Simulation summary

monoclinic HfTiZr$_{2}$Ni$_{2}$Si$_{6}$ in Cm, monoclinic; PBEsol; N(E) within ~0.4 eV of E$_{F}$ 0.618 states/eV per atom